TaNbMo2C2 (P3m1, #156), neutral B in an interstitial position (B_i), 24-atom simulation cell; r2SCAN; maximum host-atom displacement Δr_max 0.106 Å
Hf3Zr3VBi2 (P31m, #157), neutral native vanadium interstitial, 27-atom simulation cell; r2SCAN; maximum host-atom displacement Δr_max 0.522 Å
Au8In (C2/m, #12), neutral H in an interstitial position (H_i), 27-atom simulation cell; PBEsol; maximum host-atom displacement Δr_max 0.120 Å
Y3PtAl3Si2 (P-62m, #189), neutral native Y interstitial (Y_i), 27-atom simulation cell; r2SCAN; maximum host-atom displacement Δr_max 0.699 Å
CrMn2Pt (P4/mmm), neutral O interstitial, 32-atom cell; r2SCAN; maximum host-atom displacement Δr_max 0.087 Å